First-principles data

* Pu3NaCl8 in R-3m, No. 166: r²SCAN+rVV10 formation energy relative to the convex hull 20 meV per atom, cohesive energy 4.30 eV atom⁻¹, DOS at E$_F$ 1.01 per eV per atom, bare linear specific-heat coefficient γ$_b$ 28.6 mJ/(mol K²), mass density 5.54 g/cc, formation enthalpy with spin-orbit coupling -2.333 eV atom⁻¹
* YAgGa5 in P4/mmm: r2SCAN meta-GGA formation energy relative to the convex hull 102 meV per atom, cohesive energy 3.27 eV atom⁻¹, DOS at E$_F$ 0.37 per eV per atom, bare linear specific-heat coefficient γ$_b$ 6.09 mJ/(mol K²), mass density 6.68 g/cc
* La$_2$CoPd$_3$As$_4$ in P-4m2: r2SCAN meta-GGA formation energy relative to the convex hull 48 meV per atom, cohesive energy 4.56 eV atom⁻¹, DOS at E$_F$ 0.26 per eV per atom, bare linear specific-heat coefficient γ$_b$ 6.1 mJ/(mol K²), mass density 8.23 g/cc
* LaPtAuSi$_2$ in P4/nmm: r2SCAN meta-GGA formation energy relative to the convex hull 0.0 meV per atom, cohesive energy 5.47 eV atom⁻¹, DOS at E$_F$ 0.29 per eV per atom, bare linear specific-heat coefficient γ$_b$ 3.45 mJ/(mol K²), mass density 10.31 g/cc, formation enthalpy with spin-orbit coupling -1.010 eV atom⁻¹